Computed values

When CB electrons in tetragonal Ba4Hf3O10 (I4/mmm) is calculated with HSE06 + SOC, the largest ratio of power factor to scattering time at room temperature with a thermopower of at least 100 μV/K in magnitude is 10 ×10¹⁰ W/(m K² s).
We ran r²SCAN + SOC on CB electrons in rhombohedral K3Cu3P2 (R-3m) and found that its peak thermoelectric power factor per relaxation time at room temperature is 13 ×10¹⁰ W/(m K² s), its peak thermoelectric power factor per relaxation time at 600 K is 42 ×10¹⁰ W/(m K² s) and its peak thermoelectric power factor per relaxation time at 900 K is 72 ×10¹⁰ W/(m K² s).